DFT results

Ru2GaB2 [I4/mmm]; r²SCAN; density of states at the Fermi level 0.38 per eV per atom
Ca5Sn2P6 [Pbam]; r²SCAN; mean Ca Bader volume 14.1 Å^3; mean Sn Bader volume 21.1 Å^3; mean P Bader volume 33.0 Å^3
HoGa3 [R-3m]; r²SCAN; unscreened intraband plasma energy 4.21 eV; lowest principal unscreened plasma frequency 3.89 eV; lowest plasmon frequency 14.35 eV; −ε1/ε2 at 633 nm 0.48; total solar absorptance of an opaque surface 29 %; visible light transmission (VLT) through a 10 nm film 13 %
Ag5Au3 [P2/m]; HSE06; calculated E_gap 0.00 eV
NdNiIn [P-62m]; r²SCAN; average volume per atom 21.4 Å3/atom
Ag6MgMo10O33 [P1]; r2SCAN+U; energy above hull (E_hull) 50 meV/atom; density ρ 5.24 g/cc
Os2Al3(001) surface [I4/mmm], terminated by Al over Os; r²SCAN; surface formation energy 1.53 J m⁻²
ZrCu4Ag [F-43m], (100) surface, ending in Ag over 2 Cu and, on the other side, ending in 2 Cu over Zr; r²SCAN; average surface energy 1.78 J m⁻²; half the trace of the mean surface stress tensor (tensile positive) 1.8 N/m
GaAl4As5 [P3m1]; HSE06; calculated Eg (direct) 2.11 eV; calculated energy gap including spin-orbit interaction 2.00 eV; density ρ 4.00 g/cc; ΔE vs. competing phases 3 meV/atom
GdInAl2 [P4/mmm]; optB88-vdW+U; magnetic moment 1.78 μ_B/atom
C14 MgIr2(0001) surface, terminated by half a plane of Ir over Mg; r²SCAN; mean tensile surface stress (τ11 + τ22)/2 1.9 N/m
TeSe3O12 [P2], applied [001]–[010] shear of +1.5%; r²SCAN; lowest zone-center optical phonon frequency (negative if imaginary) 77.33 cm-1; average high-frequency dielectric constant 4.461; n_avg (long-wavelength limit, mean over directions) 2.112